Simulation summary

TiWC2 in P63/mmc
functional: r²SCAN
incompressibility: 320 GPa